With r2SCAN+rVV10, we obtain for AcCu₂In [Fm3̄m, #225] a volume of the conventional unit cell of 345.3 Å³ and a number of atoms in the cell of 16.
Calculations on Ge2SeTe [R-3m] with PET-OMat-S (machine-learned potential) yield a cell volume V (hexagonal axes) of 298.5 Å³, a number of formula units Z of 3 and a volume per atom of 24.88 Å³.
Calculations on Mo₂SiSe₂S₄ [P3̄m1, #164] with optB86b-vdW yield a volume of the conventional unit cell (9 atoms) of 169.6 Å³ and a volume per atom of 18.84 Å³.
Calculations on Y₄CSn₂ [I4/mmm, #139] with SevenNet-l3i5 (machine-learned potential) yield a unit cell volume of 369.1 Å³, a number of formula units Z of 2 and a volume per atom of 26.36 Å³.
Calculations on MgCd₃O₄ [Amm2, #38] with DFT-PBEsol yield a cell volume V of 252.1 Å³ and a number of atoms in the cell of 16.
Calculations on ScTaFeSi₂ [C2/m, #12] with DFT (r2SCAN) yield a cell volume V (Z = 4) of 296.6 Å³ and a volume per atom of 14.83 Å³.
With EAM (force field), we obtain for AgNiAl₃ [P3m1, #156] a volume of the conventional unit cell (Z = 1) of 85.46 Å³.
Calculations on Mg₂Zn₃S₃Te₂ [R3m, #160] with DFT-PBEsol yield a cell volume (hexagonal axes) of 720.9 Å³ and a number of atoms in the cell of 30.
Calculations on K₃Y₃RhO₈ [R3̄m, #166] with DFT (r2SCAN) yield a unit cell volume (hexagonal axes, 45 atoms) of 725.4 Å³.
Calculations on NaHf₄N₅ [R3̄m, #166] with DFT (r2SCAN) yield a unit cell volume (hexagonal axes) of 365.4 Å³ and a number of atoms in the cell of 30.
With MACE-MPA-0 (machine-learned potential), we obtain for SmMnSi [P4/nmm, #129] a volume of the conventional unit cell of 117.9 Å³ and a number of formula units Z of 2.
With DFT-PBEsol, we obtain for Pb₂SnSe₃ [Cmcm, #63] a conventional cell volume (24 atoms) of 664.6 Å³ and a volume per atom of 27.69 Å³.
With HSEsol, we obtain for Cu₈TlAl₂₇As₁₈Se₁₈ [P4̄m2, #115] a unit-cell volume of 1606 Å³, a number of atoms in the cell of 72 and a volume per atom of 22.31 Å³.
Calculations on MnN [P63/mmc] with DFT (r2SCAN) yield a volume of the unit cell of 36.92 Å³ and a number of atoms in the cell of 4.
With PET-OMAD-S+D3(BJ) (machine-learned potential), we obtain for W4S7Te [P3m1] a volume of the unit cell of 207.1 Å³, a number of formula units Z of 1 and a volume per atom of 17.26 Å³.
With DFT (r2SCAN), we obtain for Y₂Ni₃AlGe₄ [P4̄m2, #115] a conventional cell volume (Z = 1) of 163.2 Å³.
Calculations on PdPtIn [P21/m] with DFT (r2SCAN) yield a unit cell volume (Z = 2) of 99.84 Å³.
Calculations on Li₂NbBiO₆ [R3, #146] with SevenNet-l3i5 (machine-learned potential) yield a unit-cell volume (hexagonal axes, Z = 3) of 371.7 Å³.
With DFT (r2SCAN), we obtain for Cr₅Se₆S₂ [C2/m, #12] a conventional cell volume (26 atoms) of 520.0 Å³.
With DFT (r2SCAN), we obtain for NaRuGe4 [I4/mcm] a cell volume V (Z = 4) of 475.9 Å³.
Calculations on Rb₄HClBr₂ [P2/m, #10] with DFT-PBEsol yield a cell volume V (Z = 1) of 286.6 Å³.
With r2SCAN+rVV10, we obtain for AcTcN₃ [Pm3̄m, #221] a conventional cell volume (5 atoms) of 62.85 Å³.
Calculations on Al2SeSI2 [P-1] with r2SCAN+D3(BJ)-ATM yield a unit cell volume of 380.0 Å³, a number of formula units Z of 2 and a volume per atom of 31.66 Å³.
Calculations on Mn2B [I4/mcm] with MACE-MPA-0 (machine-learned potential) yield a volume of the unit cell (Z = 4) of 106.3 Å³.